{"compound": "BaNb2O6 (barium metaniobate)", "space_group": "Pbam", "method": "r2SCAN", "stiffness matrix element C11 [GPa]": 193, "stiffness matrix element C12 [GPa]": 97.4, "stiffness matrix element C13 [GPa]": 118, "stiffness matrix element C22 [GPa]": 133, "stiffness matrix element C23 [GPa]": 64.2, "stiffness matrix element C33 [GPa]": 372}